tetragonal CSb2Sc4 [I4/mmm] by r2SCAN, from the optical spectrum => plasma energy of the free electrons 2.66 eV
cubic MgS4Sn2 [Fd-3m] by r2SCAN, from the optical spectrum => plasma energy of the free electrons 3.24 eV